Simulation summary

C14H11O4Rb (space group C2/c, monoclinic) was studied in r2SCAN+rVV10, where its energy above hull equals 145 meV/atom, its cohesive energy equals 5.25 eV/atom and its density equals 1.76 g/cm³.